DFT results

[r2SCAN] triclinic Li4NbO5 (P-1, triclinic) (remark: the magnetic order is undecided): total magnetic moment per formula unit = 1.0 Bohr magnetons
[HSE06] monoclinic CoCu7 (P21/m, monoclinic) (remark: another spin order may be lower): total magnetic moment per formula unit = 2.00 Bohr magnetons